{"compound": "LiSr3TaO6", "space_group": "R-3c", "method": "r2SCAN", "α_e": 3.50, "electron polaron binding energy E_p [meV]": 236, "electron polaron effective mass [m_e]": 2.5, "Fröhlich α (holes)": 5.95, "effective LO phonon energy ħω_LO [meV]": 64}
{"compound": "Sr2AlVO6", "space_group": "Fm-3m", "method": "r2SCAN", "α_e": 2.60, "electron polaron binding energy E_p [meV]": 226, "electron polaron effective mass [m_e]": 2.9, "Fröhlich α (holes)": 2.50, "hole polaron binding energy [meV]": 217, "hole polaron effective mass [m_e]": 2.9}
{"compound": "Ba2LaBiO6", "space_group": "C2/m", "method": "r2SCAN", "α_e": 2.15, "electron polaron binding energy E_p [meV]": 111, "electron polaron effective mass [m_e]": 0.73, "effective LO phonon energy ħω_LO [meV]": 50}
{"compound": "alpha-barium pentafluoroaluminate", "method": "r2SCAN", "α_e": 4.40, "electron polaron binding energy E_p [meV]": 200, "electron polaron effective mass [m_e]": 1.5, "Fröhlich α (holes)": 21.2, "effective LO phonon energy ħω_LO [meV]": 43}
{"compound": "ZrAuIn", "space_group": "F-43m", "method": "r2SCAN", "α_e": 0.098, "electron polaron binding energy E_p [meV]": 2.2, "electron polaron effective mass [m_e]": 0.39, "Fröhlich α (holes)": 0.184, "hole polaron binding energy [meV]": 4.2, "effective LO phonon energy ħω_LO [meV]": 23}
{"compound": "ScAlN2", "space_group": "Pmc21", "method": "r2SCAN", "α_e": 1.83, "electron polaron binding energy E_p [meV]": 174, "electron polaron effective mass [m_e]": 3.1, "Fröhlich α (holes)": 1.44, "hole polaron binding energy [meV]": 136, "hole polaron effective mass [m_e]": 1.8}
{"compound": "indium fluoride", "space_group": "Pm-3m", "method": "r2SCAN", "α_e": 3.80, "electron polaron binding energy E_p [meV]": 169, "electron polaron effective mass [m_e]": 1.0, "Fröhlich α (holes)": 11.4, "effective LO phonon energy ħω_LO [meV]": 42}
{"compound": "LaGaOS2", "space_group": "Pbcm", "method": "r2SCAN", "α_e": 2.16, "electron polaron binding energy E_p [meV]": 80, "electron polaron effective mass [m_e]": 1.4, "Fröhlich α (holes)": 3.47, "hole polaron binding energy [meV]": 132, "effective LO phonon energy ħω_LO [meV]": 36}
{"compound": "Ag6MgF8", "space_group": "R-3", "method": "r2SCAN", "α_e": 2.89, "electron polaron binding energy E_p [meV]": 96, "electron polaron effective mass [m_e]": 0.92, "effective LO phonon energy ħω_LO [meV]": 32}
{"compound": "GeSi2As3", "space_group": "C2/m", "method": "r2SCAN+rVV10 and r2SCAN", "α_e": 0.081, "electron polaron binding energy E_p [meV]": 2.5, "electron polaron effective mass [m_e]": 0.40, "Fröhlich α (holes)": 0.138, "hole polaron binding energy [meV]": 4.5, "hole polaron effective mass [m_e]": 0.49}
{"compound": "lithium titanium phosphate", "space_group": "R-3c", "method": "r2SCAN", "α_e": 10.0, "Fröhlich α (holes)": 4.07, "hole polaron binding energy [meV]": 378, "hole polaron effective mass [m_e]": 6.2, "effective LO phonon energy ħω_LO [meV]": 88}
{"compound": "MgV2O6", "space_group": "Amm2", "method": "r2SCAN", "α_e": 4.01, "electron polaron binding energy E_p [meV]": 325, "electron polaron effective mass [m_e]": 8.3, "effective LO phonon energy ħω_LO [meV]": 77}
{"compound": "lithium dihydrogen phosphate", "space_group": "Pna21", "method": "r2SCAN", "α_e": 2.46, "electron polaron binding energy E_p [meV]": 212, "electron polaron effective mass [m_e]": 0.91, "Fröhlich α (holes)": 8.82, "effective LO phonon energy ħω_LO [meV]": 84}
{"compound": "Mg2In2Se4S", "space_group": "P-3m1", "method": "r2SCAN+rVV10 and r2SCAN", "α_e": 0.748, "electron polaron binding energy E_p [meV]": 22, "electron polaron effective mass [m_e]": 0.18, "effective LO phonon energy ħω_LO [meV]": 29}
{"compound": "Zn2SnGeP4", "space_group": "I-4", "method": "r2SCAN", "α_e": 0.137, "electron polaron binding energy E_p [meV]": 5.9, "electron polaron effective mass [m_e]": 0.25, "Fröhlich α (holes)": 0.183, "hole polaron binding energy [meV]": 7.8}
{"compound": "ZnAl2TeSe3", "space_group": "P1", "method": "r2SCAN+rVV10 and r2SCAN", "α_e": 0.490, "electron polaron binding energy E_p [meV]": 17, "electron polaron effective mass [m_e]": 0.27, "effective LO phonon energy ħω_LO [meV]": 35}